DFT results

Task: estimate the optB88-vdW result for a two-dimensional (2D) nanosheet of monoclinic PdNb₂Te₆ (space group No. 12) (thickness 1 layer).
Answer: cleavage energy 0.39 J/m²

Task: estimate the r²SCAN+rVV10 result for C12H4F6 (space group C2/c).
Answer: hole mass (along c) 1.1 m_e and hole mass (along b) 36 m_e

Task: estimate the r2SCAN meta-GGA result for orthorhombic CaPtInSn (space group No. 38).
Answer: reflectance (450 nm) 53 %, reflectance (550 nm) 52 %, reflectance (633 nm) 52 % and reflectance (650 nm) 52 %

Q: What does r²SCAN with HSE06 band edges give for a strontium antisite on the zirconium site in cubic Sr₆ZrO₈ (space group No. 225) (in the growth limit that most favours this defect)?
A: The formation energy with Fermi level in mid gap is 0.80 eV.

Q: What does r²SCAN+rVV10 give for a-(Al₂O₃)₀.₅₁₅(HfO₂)₀.₂₈₈(SiO₂)₀.₁₉₇ (remark: a learned potential made the glass; this method failed its lab check; its conductivities tend to be low)?
A: The Allen-Feldman thermal conductivity (600 K) is 1.25 W/(m K).

Q: What does r²SCAN with HSE06 band edges give for a substitutional europium impurity at the lithium site in rhombohedral ordered LiTa₀.₇₅Nb₀.₂₅O₃ (space group No. 146) (at (0, 0, 0), Wyckoff 3a) (remark: further charges may be stable)?
A: The emission width at 300 K (hole capture at charge +1) is 0.53 eV.

Q: What does r²SCAN with spin–orbit coupling give for electron carriers in monoclinic SrP₃ (space group No. 12) (remark: The undoped crystal's own electrons and holes change the coefficient by 10 μV/K or more up to 10¹⁹ per cm³ at 300 K, up to 10¹⁹ at 600 K and up to 10²⁰ at 900 K, and the second set's often at heavier doping and lower temperature too. Those values, of which some even have their sign reversed, hang on the gap, and on giving electrons and holes the same relaxation time. r2SCAN can close a real gap. HSE06 gives these bands a gap of 0.31 eV)?
A: The Seebeck coefficient at 300 K (doping 1e+18 per cm³) is 13 μV/K, the Seebeck coefficient at 300 K (doping 1e+19 per cm³) is -78 μV/K and the Seebeck coefficient at 300 K (doping 1e+20 per cm³) is -60 μV/K.

Q: What does r²SCAN+rVV10 give for monoclinic Na₃Np₂PuSe₆ (space group No. 12)?
A: The electron density of states mass is 6.9 m_e, the effective density of conduction states at 300 K is 4.5e+20 per cm³, the distance to the next conduction band of its spin is 0.00 eV, the distance to the conduction bottom of the other spin is 0.80 eV, the hole mass is 1.7 m_e and the hole density of states mass is 2.7 m_e.